Compound & Space group & System & Theory & Remark & Result \\
\hline
Ba₆Te₃Se₂S & C2/m & at T = 300 K & r2SCAN+rVV10 & - & phonon frequency below which 50% of the heat is carried for a grain size of 100 nm 48 cm⁻¹; phonon frequency below which 90% of the heat is carried for a grain size of 100 nm 86 cm⁻¹ \\
Ti₄Zn₅Ga & C2/m & - & r2SCAN meta-GGA & - & partial DOS of Ti 3d states at EF per eV and Ti atom 0.78; partial DOS of Zn 3d states at EF per eV and Zn atom 0.011; partial DOS of Ga 4s states at EF per eV and Ga atom 0.009; partial DOS of Ga 4p states at EF per eV and Ga atom 0.19 \\
Dy on BAs(001) & - & - & r2SCAN with HSE06 band edges & this method failed a lab check: a barrier's change between two contacts on one III–V crystal; this method failed a lab check: a barrier's change between two nitrides or other such compounds on Si or Ge; 4f levels left out & n-type SBH 0.91 eV; p-type SBH 0.86 eV \\
ZnAlSbTe & R3m & - & r2SCAN+rVV10 with HSE06 band edges & - & p-type pinning level above the valence band edge 0.03 eV; EC − EF at the n-type dopability limit 0.78 eV \\
BaMn(AsO4)2 & C2/m & at 600 K & r2SCAN+U & - & κ_lat (a axis) 1.3 W m⁻¹ K⁻¹; LTC along the b-axis 2.1 W m⁻¹ K⁻¹; lattice thermal conductivity κl in the c direction 0.94 W m⁻¹ K⁻¹ \\
HfNbCS & P6̄m2 & - & r2SCAN-L & - & electronic DOS in a window of about ±0.4 eV centered on the Fermi energy 0.345 states/eV per atom \\
Tl₂UTe₂O₈ & P1̄ & - & r2SCAN meta-GGA & - & bulk elastic modulus 20 GPa \\
C2H3P5O2 & P212121 & - & HSE06+D3(BJ) & - & calculated band gap Eg 1.72 eV \\
LiBaYTe₃ & Cmcm & - & r2SCAN+rVV10 shifted to the HSE06 gap & - & refractive index along the a axis at 589 nm 3.10; nb(589 nm) 2.88; refractive index along the c axis at 589 nm 2.91 \\
YAgTe₂ & P4̄2₁m & - & Boltzmann equation in r2SCAN & - & r2SCAN BTE coherent share of κ_lat at room temperature 17.05 %; ratio of largest to smallest principal lattice thermal conductivity at room temperature from the phonon Boltzmann equation at the r²SCAN level 1.02; lowest directional κL at room temperature (r2SCAN, phonon BTE) 0.99 W m⁻¹ K⁻¹; mean phonon Γ/ω (r2SCAN, 300 K) 5.6 %; κl,avg (300 K, phonon BTE, r2SCAN) 0.99 W m⁻¹ K⁻¹ \\
Al₃NPAs & Imm2 & 10 GPa & PET-MAD-S 1.6 (machine-learned potential) & - & mean phonon thermal conductivity κph at a temperature of 300 K 37.16 W m⁻¹ K⁻¹; average lattice thermal conductivity of the isotopically pure crystal at room temperature 37.16 W m⁻¹ K⁻¹ \\
Na₆SrBr₈ & Fm3̄m & - & r2SCAN+rVV10 & - & electron effective mass m* 0.34 m_e \\
TiIrZnAl & F4̄3m & - & r2SCAN meta-GGA & - & mean atomic volume 14.3 Å^3/atom \\
CdSiN₂ & Pna2₁ & - & DD-RSH-CAM & - & calculated DD-RSH-CAM band gap 3.25 eV \\
BaBi₂O₄ & C2/m & 3 GPa & MACE-MPA-0+D3(BJ) (machine-learned potential) & - & min. optical phonon freq. at Γ (imag. as negative) 43.35 cm⁻¹ \\
K₄AgCl₆ & P4/mnc & - & r2SCAN+rVV10 & - & electron effective mass m* 1.80 m_e \\
Ba₃LaFe₂O₉ & P3̄m1 & - & r2SCAN+U & - & net magnetic moment μ 0.47 μB/atom \\
YMo₄Cu₃O₁₂ & Im3̄ & - & r2SCAN meta-GGA & - & density 6.640 g/cc; average distance from each atom to its closest neighbor 2.027 Å; cell parameter a 7.535 Å; ⟨d⟩ from the Mo site to its 6 NNs 1.985 Å \\
Cs₂GeI₂Cl₄ & I4/mmm & - & r2SCAN meta-GGA & - & bulk elastic modulus 11 GPa \\
Sc₃Hf₂In₃ & Immm & - & r2SCAN meta-GGA & - & unscreened plasma frequency 2.48 eV; √⟨v_F²⟩ 2.95 ×10⁵ m/s; product of electrical resistivity ρ and carrier mean free path λ 25.5 ×10⁻¹⁶ Ω m²; smallest intraband plasma frequency 1.24 eV; ħω_p (max) 3.19 eV; product of resistivity and electron mean free path along the most favourable axis 17.3 ×10⁻¹⁶ Ω m² \\
Nb2FePtSn2 & I-42d & +1.5% biaxial strain in the (100) plane & GGA-PBEsol & - & min. optical phonon freq. at Γ (imag. as negative) 92.04 cm⁻¹ \\
GaAl₄P₅ & P6₃mc & spin-paired calculation & r2SCAN+rVV10 & - & density 2.71 g/cc; cohesive energy of the solid 4.25 eV/atom \\
double perovskite Nd₂MgIrO₆ & - & - & r2SCAN meta-GGA & 4f levels left out & energy above hull (E_hull) 0.0 meV/atom; density 8.22 g/cc; total magnetization excluding 4f moments 0.00 μB per formula unit; formation enthalpy with spin-orbit coupling -2.741 eV/atom \\
In₅P₂As₂Sb & Cm & - & HSE06 hybrid DFT & - & calculated minimum direct energy gap 0.433 eV \\
RbLiSrI₄ & P2₁/m & - & r2SCAN+rVV10 & - & mean net atomic charge of Rb from Bader analysis 0.85 e; mean net atomic charge of Li from Bader analysis 0.88 e; mean net atomic charge of Sr from Bader analysis 1.57 e; mean net atomic charge of I from Bader analysis -0.82 e \\
Ti7Al & Fm-3m & - & r2SCAN meta-GGA & - & net magnetic moment μ 0.04 μB/atom \\
HfPtVS₆ & P3̄1m & - & r2SCAN+D3(BJ) & - & net magnetic moment μ 0.11 μB/atom \\
Zr₂AlN & P6₃/mmc & - & r2SCAN meta-GGA & - & 11 component of the elastic stiffness tensor in Voigt notation 284 GPa; 12 component of the elastic stiffness tensor in Voigt notation 78.6 GPa; 13 component of the elastic stiffness tensor in Voigt notation 92.6 GPa; 33 component of the elastic stiffness tensor in Voigt notation 260 GPa; 44 component of the elastic stiffness tensor in Voigt notation 116 GPa \\
Pb2ZrTiO6 & I4mm & - & r2SCAN meta-GGA & - & calculated band gap Eg 2.61 eV \\
Hf₄Ru₅In & P4/mmm & - & r2SCAN meta-GGA & - & bulk elastic modulus 204 GPa \\
LaYZn₂In₂ & P3̄m1 & - & r2SCAN meta-GGA & - & worst-axis ρ0λ 37.8 ×10⁻¹⁶ Ω m² \\
BaP₂(001) surface & P2₁/c & outermost layer P, subsurface Ba and P & r2SCAN+rVV10 & - & surface formation energy 0.78 J/m^2 \\